DFT results

- ScAsSe3 in P21/m, monoclinic: r2SCAN50 cell volume 244.4 Å³, number of atoms in the cell 10
- Au2CuSn in P21/m: DFT (PBE) cell volume 148.0 Å³, number of formula units Z 2, volume per atom 18.50 Å³
- Ca3Si2C2 in Cmcm, orthorhombic: HSE06 hybrid DFT cell volume (Z = 4) 573.4 Å³
- klockmannite copper(II) selenide in P63/mmc, hexagonal: DFT (PBE) cell volume (12 atoms) 247.2 Å³
- Cd2B2O5 (cadmium pyroborate) in P-1, triclinic: r2SCAN+rVV10 cell volume (18 atoms) 207.9 Å³
- stannite-type copper cadmium tin sulfide: DFT (PBEsol) cell volume 331.1 Å³, number of atoms in the cell 16
- CuZn5O6 in Cm: MACE-MPA-0 (machine-learned potential) cell volume 296.5 Å³, number of atoms in the cell 24, volume per atom 12.35 Å³
- PbTiO2Te in P4/mmm: SevenNet-0 (machine-learned potential) cell volume 92.56 Å³, number of atoms in the cell 5, volume per atom 18.51 Å³